DFT results

Task: estimate the HSE06 + SOC result for AuBaSeTe$_2$Y (space group Cmcm, orthorhombic).
Answer: undoped electrical conductivity over relaxation time along the a axis at 600 K 5.6e-05 ×10¹⁸ per Ω m s, undoped electrical conductivity over relaxation time along the a axis at 900 K 0.0047 ×10¹⁸ per Ω m s, relaxation-time-normalized electrical conductivity of the undoped crystal parallel to the b axis at 600 K 2.4e-05 ×10¹⁸ per Ω m s, relaxation-time-normalized electrical conductivity of the undoped crystal parallel to the b axis at 900 K 0.0021 ×10¹⁸ per Ω m s, intrinsic c-axis conductivity per unit relaxation time (σ$_c$/τ) at T = 600 K 1.8e-05 ×10¹⁸ per Ω m s and intrinsic c-axis conductivity per unit relaxation time (σ$_c$/τ) at T = 900 K 0.0015 ×10¹⁸ per Ω m s

Q: What does r2SCAN + SOC give for BaPt2P3 (space group P21/c) (remark: The undoped crystal's own electrons and holes change the coefficient by 10 μV/K or more up to 10¹⁸ per cm³ at 300 K, up to 10²⁰ at 600 K and up to 10²⁰ at 900 K, and the second set's often at heavier doping and lower temperature too. Those values hang on the gap, and on giving electrons and holes the same relaxation time. r2SCAN usually makes a gap too narrow. HSE06 gives these bands a gap of 0.46 eV)?
A: The undoped electrical conductivity over relaxation time at room temperature is 0.059 ×10¹⁸ per Ω m s, the undoped electrical conductivity over relaxation time at 600 K is 0.95 ×10¹⁸ per Ω m s and the undoped electrical conductivity over relaxation time at 900 K is 3.2 ×10¹⁸ per Ω m s.

Task: estimate the r2SCAN + SOC result for ZrSnTe4 (space group Cmc21) (remark: The undoped crystal's own electrons and holes change the coefficient by 10 μV/K or more up to 10¹⁹ per cm³ at 600 K and up to 10²⁰ at 900 K, and the second set's often at heavier doping and lower temperature too. Those values hang on the gap, and on giving electrons and holes the same relaxation time. r2SCAN usually makes a gap too narrow. HSE06 gives these bands a gap of 0.50 eV).
Answer: undoped electrical conductivity over relaxation time at room temperature 0.0077 ×10¹⁸ per Ω m s, undoped electrical conductivity over relaxation time at 600 K 0.29 ×10¹⁸ per Ω m s and undoped electrical conductivity over relaxation time at 900 K 1.2 ×10¹⁸ per Ω m s